Computed values

InFe2Zr (No. 123) / r²SCAN (remark: doubtful: it relaxed to a cell whose proportions differ from the given one's by over 8%) / elastic constant C12: 106.4 GPa / elastic constant C13: 82.28 GPa / elastic constant C33: 113.5 GPa / elastic constant C44: 71.58 GPa / largest spin moment on one atom: 2.783 μB / orbital moment of the most magnetic element: 0.068 μB